DFT-LDA gives In₂WAsO₈ (Cmmm, No. 65) a calculated bandgap energy of 0.00 eV.

HISS+SOC gives GaB₃N₃As (R3m, No. 160) (in the AlB₃N₃As lattice) a calculated bandgap energy of 0.00 eV.

r2SCAN meta-GGA gives Ag₂Mg₂Sr (I4/mmm, No. 139) a calculated bandgap energy of 0.00 eV.

HSE12s predicts that Cu₃Rh (I4/mmm, No. 139) has a calculated bandgap energy of 0.00 eV.

HSE06 hybrid DFT gives PuK₂Si₂O₆ (R-3m, No. 166) a calculated bandgap energy of 2.75 eV.

HSE06 hybrid DFT gives NaLuTi2O6 (Pmn21) a calculated bandgap energy of 4.10 eV.

r2SCAN+rVV10 gives C8H18MnN16O6 (P-1) a calculated bandgap energy of 1.50 eV.

HSE06 hybrid DFT predicts that Cu₂Se (copper(I) selenide) (P42₁2, No. 90) has a calculated bandgap energy of 0.00 eV. In the lab, Cu2Se (phase not stated) shows a band gap of 1.2 eV.